DFT (r2SCAN) gives intermetallic Ta3Nb5Au2 [Amm2] a longest Nb–neighbour distance in the first coordination sphere of 3.473 Å.